Computed values

| formula | space group | theory | E_compound − E_competing phases [meV atom⁻¹] |
|---|---|---|---|
| F5NRe | P-1 | r2SCAN+rVV10 | -3 |
| Ca3MgSi2 | P21/m | r2SCAN+rVV10 | 16 |
| potassium lanthanum fluoride KLaF4 | I41/amd | r2SCAN | 22 |
| HN2P | P1 | r2SCAN | 76 |